Computed values

Crystal; Symmetry; Method; Energy of formation [eV per atom]
BaV6O11; P63/mmc, hexagonal; revPBE+D3; -2.3
LiUO2(BO3); P21/c, monoclinic; r²SCAN; -2.9